compound; space group; method; result
MnBe15Sn16P32; P-4; DFT (r2SCAN); "conventional cell volume 1289 Å³; number of atoms in the cell 64"
Nb4SiC3; P63/mmc; DFT (r2SCAN); "cell volume V 201.4 Å³; number of formula units Z 2; volume per atom 12.59 Å³"
Cs2HI3Cl2; C2/m; DFT (r2SCAN); cell volume V (16 atoms) 653.4 Å³
CoNiCu; P3m1; EAM (force field); "unit cell volume 33.78 Å³; number of atoms in the cell 3"
PaFeH5; Immm; DFT (r2SCAN); volume of the conventional unit cell (Z = 2) 108.1 Å³
FeCo2Ni; Fm-3m; DFT (r2SCAN); "cell volume (16 atoms) 177.4 Å³; volume per atom 11.09 Å³"
blue gold (AuIn2); -; PBE0; "cell volume (Z = 4) 283.8 Å³; volume per atom 23.65 Å³"
LaAl3Ge3; P6_3/mmc; DFT (r2SCAN); conventional cell volume (Z = 2) 323.3 Å³